Calculated properties

We ran r²SCAN on HfNbZn6 in P4/mmm and found that its real part of the dielectric function at 633 nm is -0.28 and its ε_2 at 633 nm is 12.
When ZrGe2 in Cmcm is calculated with r²SCAN, the real part of the dielectric function at 633 nm is 7.0 and the ε_2 at 633 nm is 28.